DFT results

In4Cu2Ca3 in No. 12 was studied in DFT-r2SCAN, where its volume of the conventional unit cell (Z = 2) equals 434.7 Å³.

Within DFT-r2SCAN, Fe2CoCa2N3 in No. 15 is found to have a volume of the conventional unit cell (32 atoms) of 435.5 Å³.

Co5Fe in No. 10 was studied in DFT-PBEsol, where its volume of the conventional unit cell (Z = 1) equals 63.41 Å³ and its volume per atom equals 10.57 Å³.

InAlS3 in Cm was studied in SevenNet-l3i5+D3(BJ) (machine-learned potential), where its volume of the conventional unit cell equals 413.1 Å³ and its number of formula units Z equals 4.

Within rev-vdW-DF2, PbGeO2 in P4/nmm is found to have a volume of the conventional unit cell of 141.0 Å³ and a number of formula units Z of 2.

Within MACE-MPA-0 (machine-learned potential), NbTaLu2O8 in No. 3 is found to have a volume of the conventional unit cell of 145.2 Å³ and a number of formula units Z of 1.

Zn6K2O7 in No. 136 was studied in DFT-r2SCAN, where its volume of the conventional unit cell equals 391.3 Å³ and its number of atoms in the cell equals 30.

Ni3PdSi8 in No. 65 was studied in DFT-PBE, where its volume of the conventional unit cell (Z = 2) equals 344.0 Å³ and its volume per atom equals 14.33 Å³.

Within Tersoff (force field), GeSi3 in Pmma is found to have a volume of the conventional unit cell (8 atoms) of 165.1 Å³ and a volume per atom of 20.64 Å³.

Within DFT-r2SCAN, Ca3Sr3Ge10 in No. 5 is found to have a volume of the conventional unit cell of 777.5 Å³ and a number of formula units Z of 2.

L12 Rh3V was studied in DFT-r2SCAN, where its volume of the conventional unit cell equals 53.74 Å³ and its number of atoms in the cell equals 4.

In2Zn2S5 in No. 160 was studied in BLYP, where its volume of the conventional unit cell (hexagonal axes) equals 662.6 Å³ and its number of atoms in the cell equals 27.